| Formula | Space group | Theory | Result |
|---|---|---|---|
| monoclinic Ti4Mo3 | #12 | SevenNet-l3i5 (machine-learned potential) | volume of the conventional unit cell (14 atoms) 224.5 Å³; volume per atom 16.03 Å³ |
| hexagonal CaPd2Ga | #194 | DFT (r2SCAN) | unit cell volume (Z = 2) 154.2 Å³ |
| rhombohedral Cu3TeS3Cl | #160 | PET-OMat-S+D3(BJ) (machine-learned potential) | volume of the conventional unit cell (hexagonal axes) 464.7 Å³; number of formula units Z 3 |
| orthorhombic calcium oxalate (CaC2O4) | #53 | r2SCAN+rVV10 | cell volume (28 atoms) 431.8 Å³ |